r2SCAN with HSE06 band edges gives Zr on H-terminated diamond(001) (remark: this method failed its lab check) an electron injection barrier of 4.06 eV and a hole injection barrier of 1.24 eV.

r2SCAN+rVV10 with HSE06 band edges predicts that Ir(111) deposited on Y2Si2O7(110) (thortveitite structure) has an electron injection barrier of 3.03 eV.

r2SCAN with HSE06 band edges gives a Ni2In/diamond(111) stack (remark: this method failed its lab check) an electron injection barrier of 3.99 eV and a hole injection barrier of 1.31 eV.

r2SCAN+rVV10 with HSE06 band edges predicts that ML PdSe2/Pb(100) (remark: this method failed a lab check: a barrier's change between two contacts, against spectra) has an electron injection barrier of 0.711 eV and a hole injection barrier of 1.534 eV.

r2SCAN with HSE06 band edges gives a Bi/F-terminated diamond(110) stack (remark: this method failed its lab check) an electron injection barrier of 0.79 eV and a hole injection barrier of 4.51 eV.

r2SCAN with HSE06 band edges gives a RhPb/4H-SiC(000-1) stack (remark: this method failed its lab check) an electron injection barrier of 1.14 eV and a hole injection barrier of 2.00 eV.

When Cu on ZnO is measured, the Schottky barrier for electrons is 0.45 eV (300 K). r2SCAN with HSE06 band edges predicts that a Cu/ZnO(0001) stack (remark: this method failed its lab check) has an electron injection barrier of 0.14 eV and a hole injection barrier of 2.36 eV.

r2SCAN+rVV10 with HSE06 band edges gives Ti(0001) deposited on La2O3(0001) (A-type sesquioxide structure) an electron injection barrier of 0.939 eV.